Simulation summary

* fluorite-type PtSn2 (space group Fm-3m), Pt 4f7/2 core level: HSE binding energy with respect to EF 71.05 eV
* SrPdPtSi2 (space group I-4m2), Pd 3d core level, reference: palladium, in space group 225: r²SCAN binding energy with respect to EF 336.79 eV, chemical shift of the core level 1.71 eV, initial-state contribution to the core-level shift 1.16 eV, final-state contribution to the core-level shift 0.55 eV